Simulation summary

## rhombohedral Li$_4$TaNb$_3$O$_{12}$ (R3), F on the O site (F$_\text{O}$), site multiplicity 9, Wyckoff letter b, coordinates 0.01, 0.38, 0.47
r²SCAN with HSE06 band edges results
remark: further charges may be stable
zero phonon line (hole capture at charge 0): 4.27 eV
relaxation energy (hole capture at charge 0): 0.89 eV
mean phonon energy (hole capture at charge 0): 85 meV
lower bound on the Huang Rhys factor (hole capture at charge 0): 10.4
classical barrier to nonradiative capture (hole capture at charge 0): 3.22 eV
emission peak if radiative (hole capture at charge 0): 3.38 eV

## delafossite CuGaO$_2$, Ga self-interstitial (Ga$_\text{i}$)
r²SCAN with HSE06 band edges results
remark: further charges may be stable
zero phonon line (electron capture at charge +2): 1.66 eV
relaxation energy (electron capture at charge +2): 0.32 eV
emission peak if radiative (electron capture at charge +2): 1.34 eV
emission width at 300 K (electron capture at charge +2): 0.34 eV

## C-type La$_2$O$_3$, O self-interstitial (O$_\text{i}$)
hybrid DFT (HSE06) results
zero phonon line (electron capture at charge +1): 4.56 eV
relaxation energy (electron capture at charge +1): 1.76 eV
emission peak if radiative (electron capture at charge +1): 2.80 eV
emission width at 300 K (electron capture at charge +1): 0.93 eV

## orthorhombic CuAlSeS (I2$_1$2$_1$2$_1$), Yb on the Cu site (Yb$_\text{Cu}$)
r²SCAN with HSE06 band edges results
remark: further charges may be stable
zero phonon line (hole capture at charge -1): 2.30 eV
relaxation energy (hole capture at charge -1): 0.54 eV
mean phonon energy (hole capture at charge -1): 27 meV
classical barrier to nonradiative capture (hole capture at charge -1): 1.43 eV
emission peak if radiative (hole capture at charge -1): 1.76 eV
emission width at 300 K (hole capture at charge -1): 0.41 eV

## orthorhombic Ti$_3$GeO$_8$ (C222), N on the O site (N$_\text{O}$), at (x, y, z) = (0, 0.2, 0), Wyckoff 4g
r²SCAN with HSE06 band edges results
remark: further charges may be stable
zero phonon line (electron capture at charge 0): 2.35 eV
relaxation energy (electron capture at charge 0): 1.06 eV
mean phonon energy (electron capture at charge 0): 67 meV
lower bound on the Huang Rhys factor (electron capture at charge 0): 15.9
emission peak if radiative (electron capture at charge 0): 1.29 eV

## orthorhombic Mg$_3$MoN$_4$ (Pmn2$_1$), Al on the Mg site (Al$_\text{Mg}$), site multiplicity 4, Wyckoff letter b, coordinates 0.25, 0.33, 0.5
r²SCAN with HSE06 band edges results
remark: further charges may be stable
zero phonon line (hole capture at charge 0): 3.31 eV
relaxation energy (hole capture at charge 0): 0.63 eV
mean phonon energy (hole capture at charge 0): 88 meV
lower bound on the Huang Rhys factor (hole capture at charge 0): 7.1
classical barrier to nonradiative capture (hole capture at charge 0): 2.88 eV
emission peak if radiative (hole capture at charge 0): 2.69 eV

## β-SiC, Co on the C site (Co$_\text{C}$)
r²SCAN with HSE06 band edges results
remark: further charges may be stable
zero phonon line (electron capture at charge +2): 1.66 eV
relaxation energy (electron capture at charge +2): 0.37 eV
mean phonon energy (electron capture at charge +2): 73 meV
lower bound on the Huang Rhys factor (electron capture at charge +2): 5.0
classical barrier to nonradiative capture (electron capture at charge +2): 1.14 eV
emission peak if radiative (electron capture at charge +2): 1.29 eV

## CaMg(AsO4)F (C2/c), O vacancy, site 8f at 0.18 0.44 0.92
r²SCAN with HSE06 band edges results
remark: further charges may be stable
zero phonon line (electron capture at charge +2): 3.18 eV
relaxation energy (electron capture at charge +2): 2.69 eV
mean phonon energy (electron capture at charge +2): 21 meV
lower bound on the Huang Rhys factor (electron capture at charge +2): 126.7
classical barrier to nonradiative capture (electron capture at charge +2): 0.02 eV

## orthorhombic SrAgAsO$_4$ (Cmcm), Ag vacancy (V$_\text{Ag}$)
r²SCAN with HSE06 band edges results
remark: further charges may be stable
zero phonon line (electron capture at charge 0): 1.96 eV
relaxation energy (electron capture at charge 0): 1.21 eV
mean phonon energy (electron capture at charge 0): 50 meV
lower bound on the Huang Rhys factor (electron capture at charge 0): 24.3
classical barrier to nonradiative capture (electron capture at charge 0): 0.11 eV
emission peak if radiative (electron capture at charge 0): 0.75 eV

## sinoite (Si$_2$ON$_2$), Zn on the Si site (Zn$_\text{Si}$)
hybrid DFT (HSE06) results
zero phonon line (electron capture at charge -1): 4.67 eV
relaxation energy (electron capture at charge -1): 1.00 eV
mean phonon energy (electron capture at charge -1): 98 meV
lower bound on the Huang Rhys factor (electron capture at charge -1): 10.2
classical barrier to nonradiative capture (electron capture at charge -1): 3.36 eV
emission peak if radiative (electron capture at charge -1): 3.67 eV

## rhombohedral Al$_2$(CN$_2$)$_3$ (R$\bar{3}$c), N-on-Al antisite defect (N$_\text{Al}$)
r²SCAN with HSE06 band edges results
zero phonon line (electron capture at charge 0): 2.15 eV
relaxation energy (electron capture at charge 0): 2.17 eV
mean phonon energy (electron capture at charge 0): 59 meV
classical barrier to nonradiative capture (electron capture at charge 0): 0.00 eV

## inverse spinel Zn2SnO4 (Imma), interstitial O
r²SCAN with HSE06 band edges results
zero phonon line (electron capture at charge +1): 1.70 eV
relaxation energy (electron capture at charge +1): 0.88 eV
mean phonon energy (electron capture at charge +1): 85 meV
lower bound on the Huang Rhys factor (electron capture at charge +1): 10.4
classical barrier to nonradiative capture (electron capture at charge +1): 0.19 eV
emission peak if radiative (electron capture at charge +1): 0.82 eV